formula & symmetry & system & method & lowest optical phonon frequency at Γ (imaginary shown as negative) [cm-1] \\
\hline
D022 NbAl$_{3}$ & - & [100] axis strained uniaxially by -1.5% & WC & 172.0 \\
HfScZn$_{4}$ & P6$_{3}$mc & - & PET-OMAD-S (machine-learned potential) & 70.34 \\